Computed values

1. Sc₄As₃S (No. 65), lattice parameters set to Sc₄As₃Se values: HSE lowest optical phonon frequency at Γ (imaginary shown as negative) 111.4 1/cm
2. PdPt₆Sb (No. 123), 121Sb Mössbauer effect: r²SCAN Sb Mössbauer shift δ (w.r.t. InSb) 1.39 mm/s, e²qQ for Sb 1.11 mm/s, Vzz(Sb) -2.54 ×10²¹ V/m², Sb-site field-gradient asymmetry parameter 0.00
3. Hf4BiSbAs2 (P-6m2): r²SCAN real dielectric function ε1(633 nm) 5.6, optical dielectric constant (imaginary part, 633 nm) 16
4. YAgPb (No. 189): r²SCAN (remark: metallic, and in good metals electrons carry most of the heat) Pugh's ratio B/G 2.00, speed of longitudinal sound waves 3.65 km s⁻¹, transverse sound velocity 2.00 km s⁻¹, average acoustic velocity 2.23 km s⁻¹, T_Debye 228 K, κ_min 0.50 W/mK
5. CrPd2Si3 (Pmc21): r²SCAN C11 227 GPa, C12 145 GPa, C13 137 GPa, C22 311 GPa, C23 86.2 GPa, C33 327 GPa
6. Mg₅In₈Sn (No. 82): r²SCAN number of 5s electrons per indium atom in filled states 1.4, occupied In 5s band center relative to the Fermi level -5.30 eV, number of 5p electrons per indium atom in filled states 2.4, occupied In 5p band center relative to the Fermi level -2.86 eV, number of 5s electrons per tin atom in filled states 1.6, occupied Sn 5s band center relative to the Fermi level -6.55 eV
7. Ca₂Sn (001)/Ta₃N₅ (001) stack: r2SCAN+rVV10 ideal work of separation (W_sep) 1.80 J/m^2, shortest interatomic distance across the interface 2.32 angstrom, interface dipole (ID) -0.378 eV
8. chalcopyrite ZnGeSb₂ (No. 122): r²SCAN crystal density 5.57 g cm⁻³, energy above the convex hull of competing phases 17 meV atom⁻¹, E_coh 2.67 eV atom⁻¹
9. Y2Sc2BiTe3 (Cmmm): LDA (VWN) (remark: doubtful: it includes the strain energy of another functional's geometry) enthalpy of mixing ΔH_mix from the Cmmm end members Sc₄BiTe₃ and Y₄BiTe₃ 26.31 meV atom⁻¹
10. CsSrNbS₄ (No. 11): r2SCAN+SOC spin-splitting energy ΔE (VB) 0.00 meV, linear-in-k valence-band spin-splitting parameter 0.00 eV Å, CB spin splitting 0.00 meV, CB spin-splitting coefficient α 0.00 eV Å
11. Cs₃TlFe₂Cl₈ (No. 5): r2SCAN+U+rVV10 formation energy relative to the convex hull 58 meV atom⁻¹, crystal density 3.66 g cm⁻³, energy of formation including the spin-orbit interaction -1.658 eV atom⁻¹
12. BVO (No. 60), N substitutional on O, on the 8d position, fractional coordinates 0.15, 0.31, 0.04: r2SCAN with HSE06 band edges N_unpaired (q = +3) 0.00, N_unpaired (q = +2) 1, N_unpaired (q = +1) 0.00, N_unpaired (q = -1) 0.00
13. MnGa2WO8 (Cmmm), at 300 K: r2SCAN+U force from third-order IFCs as % of that from second-order IFCs at classical thermal displacements 13, percent of heat-carrying phonon scattering due to four-phonon processes 19, percentage of κ_lat carried by phonon coherences 7
14. BNH₂Br₂ (No. 36): r2SCAN+rVV10 ΔE(VB1–VB2) 0.48 eV
15. La2Co2Ag (Cmmm): r²SCAN formation energy -0.1 eV atom⁻¹
16. In₅NP₃As (No. 44), -3% [100] uniaxial strain: r²SCAN lowest optical phonon frequency at Γ (imaginary shown as negative) 45.48 1/cm